Computed values

kesterite Cu2ZnGeS4 in No. 82 | r²SCAN | cell volume: 296.5 Å³ | number of atoms in the cell: 16
KBO2 in No. 167 | r²SCAN | volume of the conventional unit cell (hexagonal axes): 1020 Å³ | number of formula units Z: 18
Eu3Cu2Se4 in No. 12 | r²SCAN | cell volume: 425.0 Å³ | number of atoms in the cell: 18
WMo3S7Te in P3m1 | MACE-MPA-0+D3(BJ) (machine-learned potential) | unit cell volume: 221.3 Å³ | number of formula units Z: 1
VMn3Ge2C2 in No. 156 | r2SCAN+rVV10 | unit cell volume (8 atoms): 89.82 Å³
C18H14N4O3 in No. 2 | r2SCAN+rVV10 | unit cell volume (78 atoms): 756.6 Å³ | volume per atom: 9.700 Å³
V8Se3S in I4mm | r2SCAN+D3(BJ) | unit cell volume: 363.3 Å³ | number of formula units Z: 2 | volume per atom: 15.14 Å³
full-Heusler ScAu2Al | PET-OMAD-S (machine-learned potential) | unit-cell volume: 275.1 Å³ | number of atoms in the cell: 16